Q: What does r2SCAN+U give for NiMn2ReO6 (R3)?
A: The total magnetic moment is 0.00 μB/formula unit.

Task: estimate the DFT (LDA) result for PdFeOTe (P4/nmm, tetragonal) (remark: other calculations of this phase find no net moment).
Answer: total spin moment 2.86 μB/formula unit

Q: What does DFT-r2SCAN give for Mn3FeNi4 (P2/m, monoclinic) (remark: another spin order may be lower)?
A: The magnetic moment per formula unit is 17.25 μB.

Task: estimate the r2SCAN+rVV10 result for 3R-moly disulfide (R3m, rhombohedral).
Answer: total spin moment 0.00 μB per formula unit

Q: What does DFT-r2SCAN give for CaFe2O4-type CdRh2O4?
A: The magnetic moment is 0.00 μB/formula unit.

Task: estimate the DFT-r2SCAN result for Ru5GaAl7 (I4mm, tetragonal).
Answer: net moment 0.00 μB/formula unit

Task: estimate the DFT-r2SCAN result for RbMo3S3 (P63/m).
Answer: net moment 0.00 μB/formula unit

Task: estimate the DFT-r2SCAN result for Na8Be6Si41 (Pmm2, orthorhombic).
Answer: total magnetic moment 0.00 μB per formula unit

Task: estimate the DFT-r2SCAN result for Lu2Co3Ru (P6_3/mmc, hexagonal).
Answer: magnetic moment per formula unit 4.39 μB

Task: estimate the DFT-r2SCAN result for TaFe2B4 (Immm).
Answer: magnetic moment 0.00 μB per formula unit

Task: estimate the r2SCAN+U result for Li2MnCl4 (Imma).
Answer: total magnetic moment 5.00 μB/formula unit

Task: estimate the DFT-HSE06 result for CaMg28HgCr2O32 (Fmmm, orthorhombic) (remark: the magnetic order is undecided).
Answer: magnetic moment per formula unit 0.00 μB

Task: estimate the DFT-r2SCAN result for Ce3Pd6Sb5 (Pmmn, orthorhombic).
Answer: total spin moment 0.00 μB/formula unit

Q: What does DFT-r2SCAN give for Ba2ZrSnO6 (P4/mmm, tetragonal)?
A: The total spin moment is 0.00 μB per formula unit.

Q: What does HSE06+D3(BJ) give for V2CrS6 (C2/m, monoclinic) (remark: another spin order may be lower)?
A: The magnetic moment is 4.18 μB per formula unit.

Task: estimate the DFT-r2SCAN result for CoRuSb4 (P2/m).
Answer: magnetic moment 0.00 μB/formula unit

Task: estimate the r2SCAN+U result for Li2Ni3TeO8 (C2/m, monoclinic).
Answer: magnetic moment 0.00 μB/formula unit

Task: estimate the WC result for LiVC2O6 (R-3, rhombohedral) (remark: another spin order may be lower).
Answer: magnetic moment per formula unit 2.0 μB

Q: What does DFT-r2SCAN give for MnRhH3 (R-3c, rhombohedral)?
A: The net magnetic moment per f.u. is 0.00 Bohr magnetons.

Task: estimate the DFT-r2SCAN result for Ag2CdVF8 (I-4) (remark: another spin order may be lower).
Answer: net moment per formula unit 1.00 μB

Q: What does r2SCAN+rVV10 give for Nb6PbTe (P4/nmm, tetragonal)?
A: The magnetic moment is 0.00 μB/formula unit.

Task: estimate the DFT-r2SCAN result for Ta3InB3 (Cmcm, orthorhombic).
Answer: magnetic moment per formula unit 0.00 μB

Task: estimate the r2SCAN+rVV10 result for Th2AlC2 (I4/mmm, tetragonal).
Answer: magnetic moment per formula unit 0.00 μB

Task: estimate the r2SCAN+U result for K4Cu3O2(BO3) (Pmmn).
Answer: total magnetic moment per formula unit 0.00 μB

Q: What does DFT-r2SCAN give for Li2MgSnS4 (Pc)?
A: The total spin moment per formula unit is 0.00 μB.

Q: What does DFT-r2SCAN give for Ac3SiN4F (I4/mcm, tetragonal)?
A: The magnetic moment is 0.00 μB/formula unit.

Task: estimate the DFT-r2SCAN result for K2CuAsSe4 (Fddd, orthorhombic).
Answer: net moment 0.00 μB/formula unit

Task: estimate the DFT-r2SCAN result for YO (yttrium(II) oxide) (R-3m, rhombohedral).
Answer: total spin moment 0.00 μB per formula unit

Q: What does r2SCANh give for NaYCl4 (I4_1/a, tetragonal)?
A: The net magnetic moment per f.u. is 0.00 Bohr magnetons.

Q: What does r2SCAN+rVV10 give for In3AsTe2Br2 (P3m1)?
A: The net moment per formula unit is 0.00 μB.

Task: estimate the r2SCAN+rVV10 result for pyrochlore lutetium digermanate (Fd-3m, cubic).
Answer: net moment 0.00 μB/formula unit

Q: What does optB86b-vdW give for PdTe2 (P-3m1)?
A: The magnetic moment per formula unit is 0.00 μB.